## NiCu3 (No. 139)
GGA-PBEsol results
volume per atom: 11.0 Å³/atom

## Ga2Te3 (No. 109)
r²SCAN results
volume per atom: 35.7 Å³/atom

## Co0.75Ru0.25Si (No. 198), statistically disordered mixed crystal
r²SCAN results
volume per atom: 11.2 Å³/atom

## AsP3 (No. 8)
r²SCAN+rVV10 results
volume per atom: 20.7 Å³/atom

## AlGaO3 (No. 15), (001) biaxial strain, ε = -1.6%
r²SCAN results
volume per atom: 9.6 Å³/atom

## Sr2GdMoO6 (P21/c)
r²SCAN results
volume per atom: 14.1 Å³/atom

## InSbO3 (No. 160), at p = 3 GPa
r²SCAN results
volume per atom: 15.2 Å³/atom

## LaY2NC2 (No. 164), (0001) biaxial strain, ε = -2%
r²SCAN results
volume per atom: 16.7 Å³/atom

## LaZrBi (No. 129)
HSEsol results
volume per atom: 28.4 Å³/atom

## TaRu5 (No. 189)
PET-OMAD-S (machine-learned potential) results
volume per atom: 14.0 Å³/atom

## ZnSnBi2 (No. 122)
r²SCAN+rVV10 results
volume per atom: 34.1 Å³/atom

## MgCd3Zn3S7 (No. 160)
GGA-PBEsol results
volume per atom: 22.0 Å³/atom